SCAN predicts that antifluorite Li2S [Fm-3m] (+4.5% shear strain between [110] and [001]) has a lowest zone-centre optic mode frequency (negative when imaginary) of 303.3 cm⁻¹.